Calculated properties

TlTaV2O8 (Pnma) | r2SCAN shifted to the HSE06 gap | refractive index along the a axis at 589 nm: 2.20 | refractive index for 589 nm light polarised parallel to the b-axis: 2.19 | RI at 589 nm (along c): 2.22
K<sub>5</sub>TiCl<sub>8</sub> (Cmmm) | r2SCAN+U+rVV10 shifted to the HSE06 gap | refractive index along the a axis at 589 nm: 1.58 | refractive index for 589 nm light polarised parallel to the b-axis: 1.56 | RI at 589 nm (along c): 1.59
Sn<sub>2</sub>VBr<sub>6</sub> (P2<sub>1</sub>/c) | r2SCAN+U+rVV10 shifted to the HSE06 gap | refractive index for 589 nm light polarised parallel to the b-axis: 2.33 | refractive index along c* at a wavelength of 589 nm: 2.35 | refractive index along the a axis at 589 nm: 2.38
Li<sub>5</sub>H<sub>4</sub>F (R-3m) | r2SCAN shifted to the HSE06 gap | refractive index perpendicular to the c axis at 589 nm: 1.84 | RI at 589 nm (along c): 1.81
Sr<sub>2</sub>InGaSe<sub>5</sub> (Cmc2<sub>1</sub>) | r2SCAN+rVV10 shifted to the HSE06 gap | refractive index along the a axis at 589 nm: 2.91 | refractive index for 589 nm light polarised parallel to the b-axis: 2.75 | RI at 589 nm (along c): 2.96
Pb2ScInBr8 (P2/m) | r2SCAN+rVV10 shifted to the HSE06 gap | principal index of refraction at λ = 589 nm with vibration direction 44° from c: 2.24 | refractive index for 589 nm light polarised at an angle of 43° to the a-axis: 2.29 | refractive index for 589 nm light polarised parallel to the b-axis: 2.45
MgCd3 (Pmmn) | r2SCAN meta-GGA (remark: doubtful) | optical constant n at 589 nm: 1.561
glaserite-type Na<sub>2</sub>BaMg(PO<sub>4</sub>)<sub>2</sub> (P-3m1) | r2SCAN shifted to the HSE06 gap | refractive index perpendicular to the c axis at 589 nm: 1.64 | RI at 589 nm (along c): 1.66
Ca<sub>6</sub>As<sub>2</sub>PBr<sub>3</sub> (C2/m) | r2SCAN+rVV10 shifted to the HSE06 gap | refractive index along c* at a wavelength of 589 nm: 2.53 | refractive index for 589 nm light polarised parallel to the b-axis: 2.67 | refractive index along the a axis at 589 nm: 2.67
Ba<sub>2</sub>Si<sub>2</sub>Te<sub>5</sub> (Pna2<sub>1</sub>) | r2SCAN+rVV10 shifted to the HSE06 gap | refractive index along the a axis at 589 nm: 3.20 | refractive index for 589 nm light polarised parallel to the b-axis: 3.30 | RI at 589 nm (along c): 3.42
Ca10(O2)(PO4)6 (P-3) | r2SCAN shifted to the HSE06 gap | refractive index perpendicular to the c axis at 589 nm: 1.67 | RI at 589 nm (along c): 1.68
CaLaAl<sub>3</sub>O<sub>7</sub> (Cmm2) | r2SCAN shifted to the HSE06 gap | refractive index along the a axis at 589 nm: 1.74 | refractive index for 589 nm light polarised parallel to the b-axis: 1.77 | RI at 589 nm (along c): 1.75
Na<sub>4</sub>SrSb<sub>2</sub> (R-3m) | r2SCAN+rVV10 shifted to the HSE06 gap | refractive index perpendicular to the c axis at 589 nm: 3.69 | RI at 589 nm (along c): 3.68
LaSnSbO6 (P312) | r2SCAN shifted to the HSE06 gap | refractive index perpendicular to the c axis at 589 nm: 1.91 | RI at 589 nm (along c): 1.88
WMo<sub>2</sub>Te<sub>2</sub>Se<sub>4</sub> (P3m1) | r2SCAN+rVV10 shifted to the HSE06 gap | refractive index perpendicular to the c axis at 589 nm: 4.68 | RI at 589 nm (along c): 3.50
BaMgBiI (R-3m) | r2SCAN shifted to the HSE06 gap+SOC | refractive index perpendicular to the c axis at 589 nm: 3.32 | RI at 589 nm (along c): 3.28
CaAs2O6 (P-31m) | r2SCAN shifted to the HSE06 gap | refractive index perpendicular to the c axis at 589 nm: 1.85 | RI at 589 nm (along c): 1.79 [experimental value: refractive index 1.629 (at 589 nm, least principal value), refractive index 1.635 (at 589 nm, greatest principal value)]
cinnabar-type HgSe | r2SCAN+rVV10 shifted to the HSE06 gap | refractive index perpendicular to the c axis at 589 nm: 3.49 | RI at 589 nm (along c): 3.89 [experimental value: HgSe (F-43m): refractive index 3.46 (at 589 nm)]
KNa<sub>2</sub>O(OH) (I4mm) | r2SCAN shifted to the HSE06 gap | refractive index perpendicular to the c axis at 589 nm: 1.62 | RI at 589 nm (along c): 1.67
Cs2HfI5Cl (I4mm) | r2SCAN+rVV10 shifted to the HSE06 gap | refractive index perpendicular to the c axis at 589 nm: 2.15 | RI at 589 nm (along c): 2.08
Ca<sub>3</sub>BrCl<sub>5</sub> (Cmmm) | r2SCAN+rVV10 shifted to the HSE06 gap | refractive index along the a axis at 589 nm: 1.68 | refractive index for 589 nm light polarised parallel to the b-axis: 1.69 | RI at 589 nm (along c): 1.71
RbV(HPO<sub>3</sub>)<sub>2</sub> (Cmc2<sub>1</sub>) | r2SCAN+U shifted to the HSE06 gap | refractive index along the a axis at 589 nm: 1.71 | refractive index for 589 nm light polarised parallel to the b-axis: 1.68 | RI at 589 nm (along c): 1.62
Rb<sub>2</sub>MnBr<sub>4</sub> (P2<sub>1</sub>/m) | r2SCAN+U+rVV10 shifted to the HSE06 gap | refractive index for 589 nm light polarised parallel to the b-axis: 1.73 | refractive index for 589 nm light polarised at an angle of 37° to the a-axis: 1.73 | principal index of refraction at λ = 589 nm with vibration direction 17° from c: 1.74
Ag<sub>2</sub>HgSiTe<sub>4</sub> (I-42m) | r2SCAN+rVV10 shifted to the HSE06 gap | refractive index perpendicular to the c axis at 589 nm: 3.30 | RI at 589 nm (along c): 3.84
Mg30AlTiO32 (P4/mmm) | r2SCAN+U shifted to the HSE06 gap | refractive index perpendicular to the c axis at 589 nm: 1.77 | RI at 589 nm (along c): 1.76
SrBiF<sub>5</sub> (Pbcm) | r2SCAN shifted to the HSE06 gap+SOC | refractive index along the a axis at 589 nm: 1.65 | refractive index for 589 nm light polarised parallel to the b-axis: 1.64 | RI at 589 nm (along c): 1.69
Cd3SeS2 (Fdd2) | r2SCAN+rVV10 shifted to the HSE06 gap | refractive index along the a axis at 589 nm: 2.62 | refractive index for 589 nm light polarised parallel to the b-axis: 2.63 | RI at 589 nm (along c): 2.62
In<sub>2</sub>PaCl<sub>6</sub> (P2<sub>1</sub>/c) | r2SCAN+rVV10 shifted to the HSE06 gap | refractive index for 589 nm light polarised parallel to the b-axis: 1.92 | principal index of refraction at λ = 589 nm with vibration direction 8° from c: 1.93 | 589 nm index of refraction with vibration direction approximately normal to (100): 1.93
CsKMn<sub>2</sub>Cl<sub>6</sub> (C2/c) | r2SCAN+U+rVV10 shifted to the HSE06 gap | principal index of refraction at λ = 589 nm with vibration direction 11° from c: 1.62 | refractive index for 589 nm light polarised parallel to the b-axis: 1.64 | refractive index for 589 nm light polarised at an angle of 25° to the a-axis: 1.64
Rh2Sn3S3 (R-3) | r2SCAN shifted to the HSE06 gap | refractive index perpendicular to the c axis at 589 nm: 4.70 | RI at 589 nm (along c): 4.64
FePdF<sub>6</sub> (R-3) | r2SCAN+U shifted to the HSE06 gap | refractive index perpendicular to the c axis at 589 nm: 1.91 | RI at 589 nm (along c): 1.95
Ba2NbWN5 (Cmc21) | r2SCAN shifted to the HSE06 gap | refractive index along the a axis at 589 nm: 2.85 | refractive index for 589 nm light polarised parallel to the b-axis: 2.72 | RI at 589 nm (along c): 2.48